DFT results

Zn2NBr in Ima2 / r2SCAN / magnetic moment per formula unit: 0.00 μB
CsCl-type HfCo / r2SCAN / net moment: 0.98 μB/formula unit
Pb(OH)2 (lead(II) hydroxide) in Fdd2 / r2SCAN / total magnetic moment per formula unit: 0.00 μB
Ba4InGa3 in Pmm2 / r2SCAN / magnetic moment: 2.20 μB/formula unit
Ca3RhCrO6 in R-3c / r2SCAN / net moment: 0.00 μB/formula unit
LuTiSi in P4/nmm / r2SCAN / total spin moment: 0.50 μB per formula unit
MoVSe2Te2 in Pm / rVV10 (remark: another spin order may be lower) / magnetic moment per formula unit: 0.69 μB
Rh4Ni3Ge in I4/mmm / r2SCAN / net magnetic moment: 4.86 μB per formula unit
EuHfS3 in Pnma / PBEsol (remark: other calculations of this phase find no net moment) / net magnetic moment: 6.92 μB/formula unit
OsO2 in P42/mnm / rev-vdW-DF2 / net magnetic moment per f.u.: 0.00 Bohr magnetons
YPt4Cd in F-43m / r2SCAN / magnetic moment: 0.00 μB per formula unit
LiBO2 in R-3c / r2SCAN / net magnetic moment: 0.00 μB/formula unit
YTi4N5 in Immm / r2SCAN / net moment per formula unit: 0.00 μB
Mg9Fe3Al8Si12O48 in C2 / r2SCAN+U (remark: the magnetic order is undecided) / net magnetic moment per f.u.: 4.0 Bohr magnetons
Nb3I7Br in Cm / r2SCAN+rVV10 / total magnetic moment per formula unit: 0.00 μB
CaLuSi2 in Pmma / r2SCAN / net magnetic moment: 0.00 μB per formula unit
AgNb2Te4 in C2/m / PBEsol / magnetic moment per formula unit: 0.00 μB
Ge3I4Br2 in C2/m / r2SCAN+rVV10 / magnetic moment: 0.00 μB per formula unit
ZrCrFe in C2/m / r2SCAN / magnetic moment: 1.8 μB/formula unit
SrSn2F11 in Cmmm / r2SCAN / total spin moment: 1.00 μB/formula unit
MgZn4Te5 in P3m1 / r2SCAN+rVV10 / total magnetic moment per formula unit: 0.00 μB
Mo3Mn in Cmmm / HSE06 (remark: other calculations of this phase find no net moment) / net magnetic moment per f.u.: 3.67 Bohr magnetons
Li3WO4 in P2/c / r2SCAN (remark: the magnetic order is undecided) / net moment: 0.00 μB/formula unit
GdAg4In in F-43m / r2SCAN / total magnetic moment: 0.00 μB per formula unit
PrTlTe2 in R-3m / PBEsol (remark: other calculations of this phase find no net moment) / total spin moment: 2.00 μB/formula unit
GaAl4Sb5 in I-4 / r2SCAN+rVV10 / net magnetic moment: 0.00 μB/formula unit
Co2P2O7 in P21/c / HSE06 (remark: not the ground state) / net moment: 6.00 μB/formula unit
ScCrTaO7 in C2/c / r2SCAN+rVV10 / net moment per formula unit: 0.00 μB
NH4Fe(HCO2)Cl2 in C2/c / r2SCAN+U+rVV10 / total spin moment: 4.00 μB per formula unit
Y2Br3 in C2/m / r2SCAN+rVV10 / total magnetic moment per formula unit: 0.00 μB
Sr3Ir8PbGe6Si2 in P4mm / r2SCAN / total spin moment: 0.00 μB/formula unit
ZrMoSi in Pnma / LDA / net moment: 0.00 μB/formula unit